Computed values

According to r²SCAN, NaBaZrTaO6 (P4/nmm) has a net magnetic moment of 0.0 μB/atom.
At the SCAN+rVV10 level, CoPdNi4 (P3m1) ([11-20] axis strained uniaxially by +2.4%) shows a net magnetic moment of 0.9 μB/atom.
At the r²SCAN level, TiTa (P4/nmm) shows a net magnetic moment of 0.0 μB/atom.
According to r2SCAN+U, SrNiOsO6 (P312) has a net magnetic moment of 0.2 μB/atom.
According to r²SCAN, ScCrRh2 (P4/mmm) has a net magnetic moment of 0.0 μB/atom.
At the r2SCAN+D4 level, C12H11BNF3 (P1) shows a net magnetic moment of 0.0 μB/atom.
According to r²SCAN, CuS2 (C2/m) has a net magnetic moment of 0.0 μB/atom.
According to TASK, ScMn6Al2Ge4 (P-6m2) (FM ordering) has a net magnetic moment of 1.1 μB/atom.
At the r²SCAN level, Ba2PbGe2 (P4/mbm) shows a net magnetic moment of 0.0 μB/atom.
At the r²SCAN level, Y5Ta2O12 (C2/m) shows a net magnetic moment of 0.0 μB/atom.
According to HSE06, TlCoCl3 (P63/mmc) (-2.4% (10-10) biaxial strain) has a net magnetic moment of 0.6 μB/atom.
At the r²SCAN level, Ca2AgZn3 (Cm) shows a net magnetic moment of 0.0 μB/atom.
According to r²SCAN, AgMg5O6 (C2/m) has a net magnetic moment of 0.0 μB/atom.
According to r²SCAN, Ta2Fe3Rh (P63/mmc) has a net magnetic moment of 0.0 μB/atom.
According to r²SCAN, CaGdCuSeS2 (Cmcm) has a net magnetic moment of 0.0 μB/atom.
At the r2SCAN+rVV10 level, V3Sb2 (C2/m) shows a net magnetic moment of 0.3 μB/atom.
At the r²SCAN level, MnNi4Al3 (R-3m) shows a net magnetic moment of 0.0 μB/atom.
At the r²SCAN level, Li2O (Fm-3m) shows a net magnetic moment of 0.0 μB/atom.
According to r2SCANh, ordered ZnTe0.75S0.25 (Pmc21) has a net magnetic moment of 0.0 μB/atom.
At the r²SCAN level, CdInAlS4 (I-4) shows a net magnetic moment of 0.0 μB/atom.
According to r²SCAN, Y3B (R-3m) (remark: the magnetic order is undecided) has a net magnetic moment of 0.1 μB/atom.
According to r2SCAN+U, PbMo3(BO3)4 (C2) has a net magnetic moment of 0.0 μB/atom.
According to r²SCAN, Cu5Nb24S40 (Cm) (remark: the magnetic order is undecided) has a net magnetic moment of 0.0 μB/atom.
According to r2SCAN+rVV10, PuSe2IBr (P-1) has a net magnetic moment of 0.0 μB/atom.